orthorhombic In₃BSbAs₃ (Amm2) / PET-OMat-S (machine-learned potential) / ΔE_f 0.02 eV/atom
orthorhombic Zr₄GaC₂ (Cmcm) / r2SCAN / average volume per atom 16.5 Å3/atom